Simulation summary

At the r²SCAN level, chalcopyrite CuAlS2 in #122 shows an upshift of the highest-wavenumber Raman line at 1% compressive linear strain of 18.6 cm-1.
At the r²SCAN level, NiIr3Si2 in #11 shows an upshift of the highest-wavenumber Raman line at 1% compressive linear strain of 15.0 cm-1.